Calculated properties

r²SCAN run on silver tetracyanoborate (P-43m) finished: conventional cell volume (10 atoms) = 189.5 Å³, volume per atom = 18.95 Å³